With r²SCAN, we obtain for Pd4Ag (space group Immm) a unscreened plasma energy of free electrons of 5.23 eV, a least unscreened plasma energy over polarisations of 4.60 eV, a lowest plasmon of 7.34 eV, a plasmonic quality −ε1/ε2 at 633 nm of 0.70, a sunlight absorbed by an opaque piece of 29 % and a daylight through a 10 nm film of 25 %.